{"formula": "RuPt3", "sg": "P4/mmm", "xc": "PBEsol+DMFT", "remark": "doubtful: the k-mesh, or the interpolation on it, may be too coarse", "γ_el [mJ/(mol K²)]": 16.324}
{"formula": "Zr2IrCo", "sg": "P4/mmm", "xc": "PBEsol+DMFT", "γ_el [mJ/(mol K²)]": 20.496}
{"formula": "W3Cr5", "sg": "P4/mmm", "xc": "PBEsol+DMFT", "γ_el [mJ/(mol K²)]": 14.104}
{"formula": "FeIrNi", "sg": "I4mm", "xc": "PBEsol+DMFT", "γ_el [mJ/(mol K²)]": 31.86}
{"formula": "vanadium (V)", "sg": "Pm-3n", "case": "(0 0 1) facet, 11.2 Å film", "xc": "PBEsol+DMFT", "γ_el [mJ/(mol K²)]": 5.543}
{"formula": "ZrVSi", "sg": "P4/nmm", "xc": "PBEsol+DMFT", "γ_el [mJ/(mol K²)]": 3.924}
{"formula": "CoMn7", "sg": "Fm-3m", "case": "on the lattice of CoNi7", "xc": "PBEsol+DMFT", "γ_el [mJ/(mol K²)]": 54.904}
{"formula": "Ru3Pt2Ni", "sg": "P3m1", "xc": "PBEsol+DMFT", "γ_el [mJ/(mol K²)]": 24.228}
{"formula": "Zr2Fe8Si3Ge", "sg": "Amm2", "xc": "PBEsol+DMFT", "γ_el [mJ/(mol K²)]": 80.28}
{"formula": "nickel (Ni)", "sg": "Fm-3m", "case": "+1.5% uniaxial strain along [111]", "xc": "PBEsol+DMFT", "γ_el [mJ/(mol K²)]": 23.23, "expt.": "unstrained Ni (Fm-3m): Sommerfeld coefficient = 7.11 mJ/(mol K²)"}
{"formula": "ScHfIrCo", "sg": "F-43m", "case": "(110) surface, 4.5 Å film", "xc": "PBEsol+DMFT", "γ_el [mJ/(mol K²)]": 12.672}
{"formula": "Co2NiCu2", "sg": "C2/m", "case": "+1% uniaxial strain along [010]", "xc": "PBEsol+DMFT", "γ_el [mJ/(mol K²)]": 87.75}
{"formula": "CoAg", "sg": "P3m1", "case": "on the lattice of CoCu", "xc": "PBEsol+DMFT", "γ_el [mJ/(mol K²)]": 12.416}
{"formula": "TaTiC", "sg": "Pmmn", "xc": "PBEsol+DMFT", "γ_el [mJ/(mol K²)]": 4.521}
{"formula": "TiW3CN3", "sg": "Amm2", "xc": "PBEsol+DMFT", "γ_el [mJ/(mol K²)]": 8.000}
{"formula": "Ta3Mo", "sg": "P4/nmm", "xc": "PBEsol+DMFT", "γ_el [mJ/(mol K²)]": 11.420}
{"formula": "Fe3AlSi2", "sg": "P6/mmm", "xc": "PBEsol+DMFT", "γ_el [mJ/(mol K²)]": 73.56}
{"formula": "MgTi2C", "sg": "R-3m", "xc": "PBEsol+DMFT", "γ_el [mJ/(mol K²)]": 6.688}
{"formula": "Ta2Co3Au2", "sg": "R-3m", "case": "(0001) facet, 19.9 Å film", "xc": "PBEsol+DMFT", "γ_el [mJ/(mol K²)]": 20.055}
{"formula": "hcp Pd", "sg": "P63/mmc", "xc": "PBEsol+DMFT", "γ_el [mJ/(mol K²)]": 7.896, "expt.": "Pd (Fm-3m): Sommerfeld coefficient = 9.42 mJ/(mol K²) (low-temperature calorimetry)"}
{"formula": "La2YRh3C6", "sg": "C2", "xc": "PBEsol+DMFT", "γ_el [mJ/(mol K²)]": 5.53}
{"formula": "Ni3Pd3InSn", "sg": "Pm", "case": "+1% biaxial strain in the (010) plane", "xc": "PBEsol+DMFT", "γ_el [mJ/(mol K²)]": 13.568}
{"formula": "NbW2Mo4", "sg": "Fmmm", "xc": "PBEsol+DMFT", "γ_el [mJ/(mol K²)]": 8.288}
{"formula": "TiCuSiP", "sg": "P4/nmm", "xc": "PBEsol+DMFT", "γ_el [mJ/(mol K²)]": 2.664}